DFT results

When SrGaGe in P63/mmc is calculated with r²SCAN, intrinsic part, bands filled at 300 K (remark: two meshes differ by 13), the spin Hall conductivity in r2SCAN with the spin along its own flow is 22 ħ/e S/cm.

We ran DFT-r2SCAN on Mg8ZnIn5 in I-4 and found that its states at the Fermi level per eV per atom of its element (Zn 3d) is 0.005, its states at the Fermi level per eV per atom of its element (In 5s) is 0.097 and its states at the Fermi level per eV per atom of its element (In 5p) is 0.54.

We ran r²SCAN+rVV10 on Y4Te3 in I-43d (remark: metallic, and in good metals electrons carry most of the heat) and found that its bulk over shear modulus is 1.97, its longitudinal sound speed is 4.36 km/s, its transverse sound speed is 2.40 km/s, its mean sound speed is 2.67 km/s, its Debye temperature is 266 K and its minimum lattice thermal conductivity is 0.57 W/(m K).

When Pd3Sn(100) (Pm-3m) on Tl(0001) (P6_3/mmc), fit 3 is calculated with r²SCAN+rVV10, the work of separation is 2.46 J/m², the shortest distance across is 2.69 Å and the contact potential is 1.27 eV.

We ran DFT-r2SCAN on Sc4AuZnC2 in P-6m2 and found that its states at the Fermi level per eV per atom of its element (Sc 3d) is 0.41, its states at the Fermi level per eV per atom of its element (Au 5d) is 0.033, its states at the Fermi level per eV per atom of its element (Zn 3d) is 0.005 and its states at the Fermi level per eV per atom of its element (C 2p) is 0.10.

We ran DFT-r2SCAN on a neutral Au-site vacancy in CeAuSn in P6_3mc (Au-rich conditions) and found that its unrelaxed formation energy is 1.69 eV.

When Na3Ge3TaSi2O14 in P321 is calculated with DFT-r2SCAN, the bulk modulus is 64 GPa.

We ran r²SCAN with HSE06 band edges on substitutional O on the N site in ScAl7N8 in Cm (position 2a, x/a = 0.76, y/b = 0, z/c = 0.65) (remark: further charges may be stable) and found that its unpaired electrons (charge +1) is 0.00 and its unpaired electrons (charge 0) is 1.